DFT results

Q: What does QSGW give for cubic cesium lead tribromide?
A: The calculated smallest direct gap is 3.351 eV.